r2SCAN+rVV10 with HSE06 band edges predicts that Pa-3 RuS2(100) on P4mm PbTiO3(100) has a valence-band edge of RuS₂ above that of PbTiO₃ of -0.48 eV and a conduction-band edge of RuS₂ above that of PbTiO₃ of -1.59 eV.